Computed values

BiO4Sb (No. 88) | r2SCAN | unit cell volume: 327.0 Å³ | number of atoms in the cell: 24
K2CaP2O7 (P21/c) | r2SCAN | unit cell volume: 701.8 Å³ | number of atoms in the cell: 48
BFe2 (No. 140) | PET-OMat-S (machine-learned potential) | unit cell volume: 108.3 Å³ | number of formula units Z: 4 | volume per atom: 9.028 Å³
Ba3Pd2Cu2 (C2/m) | PBEsol | unit cell volume: 375.2 Å³ | number of formula units Z: 2 | volume per atom: 26.80 Å³
Ho3Er3Ta4B20 (P6/mmm) | LDA | unit cell volume (30 atoms): 301.5 Å³ | volume per atom: 10.05 Å³
O5SrV2 (No. 59) | HSE06 | unit cell volume (Z = 2): 215.8 Å³
Ni2Ge (P63/mmc) | r2SCAN | unit cell volume (Z = 2): 69.00 Å³ | volume per atom: 11.50 Å³
Cu2ZnSiS2Se2 (C2) | PBEsol+U | unit cell volume (16 atoms): 302.7 Å³ | volume per atom: 18.92 Å³